DFT results

C₁₂H₁₆Br₂O₂ (#2) by r2SCAN+rVV10 → C 2p orbital occupancy per atom 2.8, band center ε_2p − E_VBM of occupied C states -5.01 eV, H 1s orbital occupancy per atom 0.7, band center ε_1s − E_VBM of occupied H states -5.24 eV, O 2p orbital occupancy per atom 4.4, band center ε_2p − E_VBM of occupied O states -5.28 eV